diamond(001)–Hf₃Si₂ interface; r2SCAN; specific interface energy γ_i 3.46 J m⁻²
CdZnTe₂(110)–Zn interface; r2SCAN; specific interface energy γ_i 0.49 J m⁻²
4H-SiC(0001̄)–TiN interface; r2SCAN; specific interface energy γ_i 1.00 J m⁻²
LaPt5 on 4H-SiC(000-1); r2SCAN; specific interface energy γ_i 0.20 J m⁻²
VP4 on β-Ga2O3(010); r2SCAN; specific interface energy γ_i 1.59 J m⁻²
CdSe(0001)–W₂B interface; r2SCAN; specific interface energy γ_i 1.83 J m⁻²
AlSb(110)–Ag interface; r2SCAN; specific interface energy γ_i 0.686 J m⁻²
CdTe(110)–LaRh₂ interface; r2SCAN; specific interface energy γ_i -0.32 J m⁻²
SiGe(110)–Sn interface; r2SCAN; specific interface energy γ_i 0.56 J m⁻²
InGaP₂(110)–Hf₂Ga₃ interface; r2SCAN; specific interface energy γ_i 0.37 J m⁻²
GaSb(110)–Pt₃Ga interface; r2SCAN; specific interface energy γ_i -0.39 J m⁻²
Nb6C5 on ZnO(10-10); r2SCAN; specific interface energy γ_i -0.27 J m⁻²
4H-SiC(0001)–Mg₂Cu interface; r2SCAN; specific interface energy γ_i 1.31 J m⁻²
ScNi2Ga on Ga2AsSb(110); r2SCAN; specific interface energy γ_i 0.25 J m⁻²
AlP(001)–PdSb interface; r2SCAN; specific interface energy γ_i 0.88 J m⁻²
c-BN(001)–YGa₂ interface; r2SCAN; specific interface energy γ_i 4.06 J m⁻²
ZnSe(110)–Cr interface; r2SCAN; specific interface energy γ_i 1.57 J m⁻²
Si(001)–NiP₃ interface; r2SCAN; specific interface energy γ_i 0.48 J m⁻²
O-terminated diamond(111)–YPd₃ interface; r2SCAN; specific interface energy γ_i -3.35 J m⁻²
Ga₂AsP(110)–Ni₂Si interface; r2SCAN; specific interface energy γ_i 1.42 J m⁻²
Er3Si5 on BeTe(001); r2SCAN; specific interface energy γ_i -0.418 J m⁻²
Mo2B on AlN(10-10); r2SCAN; specific interface energy γ_i 3.15 J m⁻²
AlN(101̄0)–WC interface; r2SCAN; specific interface energy γ_i 3.75 J m⁻²
WSi2 on BP(001); r2SCAN; specific interface energy γ_i 1.92 J m⁻²